{"formula": "SrCaMgGa", "sg": "F-43m", "xc": "HSE", "remark": "without LO-TO splitting", "highest zone-center phonon [cm-1]": 186}
{"formula": "FrRuCl2F4", "sg": "P-1", "xc": "GGA-PBEsol", "remark": "not the ground state", "transverse speed of sound in a polycrystal [km/s]": 1.007, "elastic Debye temperature [K]": 118.9}
{"formula": "Ti3W", "sg": "P2_1/m", "xc": "r²SCAN", "bulk modulus [GPa]": 137}
{"formula": "Na2SeO4", "sg": "Cmcm", "xc": "r²SCAN", "electron effective mass [m_e]": 0.56}
{"formula": "FeRhSi", "sg": "P4/nmm", "xc": "r²SCAN", "plasma frequency [eV]": 2.09, "rms Fermi velocity [×10⁵ m/s]": 2.87, "resistivity times mean free path [×10⁻¹⁶ Ω m²]": 35.3, "lowest plasma frequency [eV]": 1.39, "highest plasma frequency [eV]": 2.36, "resistivity times mean free path along best axis [×10⁻¹⁶ Ω m²]": 26.5}
{"formula": "Na5Hf2F13", "sg": "C2/m", "xc": "r²SCAN", "field gradient Vzz (Hf) [×10²¹ V/m²]": -8.86, "field gradient's asymmetry (Hf)": 0.40, "quadrupole coupling size (Hf) [MHz]": 722, "highest NQR line (Hf) [MHz]": 152}
{"formula": "BaSb3", "sg": "P21/c", "xc": "r²SCAN", "lattice constant a [Å]": 7.151, "lattice constant b [Å]": 8.312, "lattice constant c [Å]": 10.36, "density [g/cm³]": 5.583, "mean distance to the nearest neighbour [Å]": 3.030, "β of the conventional cell [°]": 103.9}
{"formula": "brownmillerite-type Sr2In2O5", "xc": "r²SCAN + spin-orbit coupling", "undoped conductivity over relaxation time (900 K) [×10¹⁸ per Ω m s]": 0.00065}
{"formula": "K3PdH5", "sg": "P4/mbm", "xc": "r²SCAN", "elastic constant (C11) [GPa]": 30.2, "elastic constant (C12) [GPa]": 10.7, "elastic constant (C13) [GPa]": 12.2, "elastic constant (C33) [GPa]": 40.0, "elastic constant (C44) [GPa]": 8.2, "elastic constant (C66) [GPa]": 14.6}
{"formula": "CaLaTeSe", "sg": "R3m", "xc": "r²SCAN", "resistivity at 300 K [μΩ cm]": 55.6}
{"formula": "La3Ga2Si4", "sg": "C2/m", "xc": "r²SCAN", "states at the Fermi level per eV per atom of its element (La 5d)": 0.47, "states at the Fermi level per eV per atom of its element (La 4f)": 0.18, "states at the Fermi level per eV per atom of its element (Ga 4s)": 0.074, "states at the Fermi level per eV per atom of its element (Ga 4p)": 0.27, "states at the Fermi level per eV per atom of its element (Si 3p)": 0.23}
{"formula": "CaPO3F·2H2O", "sg": "P-1", "case": "p-type transport", "xc": "HSE06 + spin-orbit coupling", "remark": "The holes are so heavy that they may hop rather than move in bands, which the calculation assumes", "highest power factor over relaxation time (300 K) [×10¹⁰ W/(m K² s)]": 8.3, "highest power factor over relaxation time (600 K) [×10¹⁰ W/(m K² s)]": 8.3, "highest power factor over relaxation time (900 K) [×10¹⁰ W/(m K² s)]": 8.0}
{"formula": "SrSnV2O8", "sg": "P-3m1", "case": "(11-20)-plane biaxial strain: -1.5%", "xc": "MACE-MPA-0 (machine-learned potential)", "energy relative to the unstrained cell [meV/atom]": 2.776, "mean in-plane stress, positive in tension [GPa]": -1.822}
{"formula": "Pb2O3 (10-1) deposited on AlInAs2 (112) [zincblende (110)]", "xc": "r²SCAN+rVV10", "work of separation [J/m²]": 1.74, "shortest distance across [Å]": 1.74, "interface dipole [eV]": -0.132}
{"formula": "Sr2C3", "sg": "Fdd2", "case": "(010) slab, Sr termination above C, from the bulk band edges", "xc": "HSE", "surface ionization energy [eV]": 2.38}
{"formula": "antiperovskite Sr3SnO", "sg": "Pm-3m", "xc": "r²SCAN + spin-orbit coupling", "remark": "The undoped crystal's own electrons and holes change the coefficient by 10 μV/K or more up to 10¹⁹ per cm³ at 300 K, up to 10¹⁹ at 600 K and up to 10²⁰ at 900 K, and the second set's often at heavier doping and lower temperature too. Those values hang on the gap, and on giving electrons and holes the same relaxation time. r2SCAN usually makes a gap too narrow. HSE06 gives these bands no gap", "undoped Seebeck coefficient (300 K) [μV/K]": -24, "undoped Seebeck coefficient (600 K) [μV/K]": -2, "undoped Seebeck coefficient (900 K) [μV/K]": 11}
{"formula": "ScTiN", "sg": "P-6m2", "xc": "HSE12s", "lowest optical phonon at the zone centre (negative if imaginary) [cm⁻¹]": 102.6}
{"formula": "P21/m PbTi3O7(001) on P-3m1 TiS2(0001)", "xc": "r²SCAN+rVV10", "work of separation [J/m²]": 0.301, "shortest distance across [Å]": 2.74, "interface dipole [eV]": 0.0251}
{"formula": "Zn2FeWO6", "sg": "P2_1/c", "xc": "r²SCAN+U", "formation energy [eV/atom]": -1.82}
{"formula": "Pt (110) contact to LaFeO3 (100)", "xc": "r²SCAN+rVV10 with HSE06 band edges", "remark": "this method failed a lab check: a barrier's change between two metals on one substrate", "electron barrier [eV]": 2.13, "hole barrier [eV]": 1.52}
{"formula": "La0.9Hf0.1O1.55/SiGe", "xc": "r²SCAN with hybrid band edges", "remark": "a learned potential made the glass; this method failed its lab check", "electron barrier [eV]": 2.165, "hole barrier [eV]": 2.112}
{"formula": "BaCa2LaRh", "sg": "P4/mmm", "xc": "r²SCAN", "unscreened plasma energy of free electrons [eV]": 2.54, "least unscreened plasma energy over polarisations [eV]": 2.47, "lowest plasmon [eV]": 9.28, "plasmonic quality −ε1/ε2 at 633 nm": 0.12, "sunlight absorbed by an opaque piece [%]": 47, "daylight through a 10 nm film [%]": 37}
{"formula": "BeS", "sg": "P6_3mc", "xc": "r²SCAN", "remark": "signs depend on the cell's orientation", "piezoelectric strain coefficient (d15) [pC/N]": 2.1, "piezoelectric strain coefficient (d31) [pC/N]": 0.8, "piezoelectric strain coefficient (d33) [pC/N]": -1.6}
{"formula": "FeNbTe", "sg": "F-43m", "case": "double counting: fixed, bands: r2scan, kelvin: 600", "xc": "r²SCAN+DMFT at 600 K with a fixed double counting, paramagnetic", "paramagnet's gap by DMFT [eV]": 0.0, "mass enhancement by DMFT": 1.21, "electronic heat capacity coefficient γ by DMFT, per formula unit [mJ/(mol K²)]": 11.2, "paramagnet's largest lasting local moment along one axis by DMFT [μB]": 0.20, "largest instantaneous local moment along one axis by DMFT [μB]": 1.68}